Computed values

Calculations on Fe2AsP3 in Pm with r2SCAN meta-GGA yield an elastic constant (C46) of -3.0 GPa. With r²SCAN+rVV10 with HSE06 band edges, we obtain for InP(100)/MgO(100) a valence offset (film less substrate) of 2.35 eV and a conduction offset (film less substrate) of -2.96 eV. Calculations on Ba₄Zn₃Al in Pmm2 (shear strain of +0.75% between the [100] and [001] directions) with r2SCAN meta-GGA yield a density of states within about 0.2 eV of the Fermi level of 0.706 states/eV per atom, an energy relative to the unstrained cell of -0.011 meV/atom and a shear stress of 0.047 GPa. With r2SCAN meta-GGA, we obtain for La5Sc4Au4 in I4/m a sizes of spin moments (with spin-orbit coupling, Sc) of 0.24 μB. With r2SCAN meta-GGA, we obtain for the 121Sb Mössbauer spectrum of Mn₄Ni₁₅Sb in P4/mmm an isomer shift against InSb (Sb) of 2.96 mm/s, a quadrupole coupling (Sb) of -1.83 mm/s, a field gradient Vzz (Sb) of 4.18 ×10²¹ V/m² and a field gradient's asymmetry (Sb) of 0.00. Calculations on CsHF in C2/m with r2SCAN meta-GGA (remark: without LO-TO splitting) yield a highest zone-center phonon frequency of 4234 cm⁻¹. Calculations on NaCa₂AcO₄ in I4/mmm with r2SCAN meta-GGA yield a formation energy of -2.94 eV per atom. Calculations on the (101) surface of Zr3SiO8 in I-42m (ending in O over Zr and O, from the bulk band edges) with HSE06 hybrid DFT yield a surface ionization energy of 7.17 eV.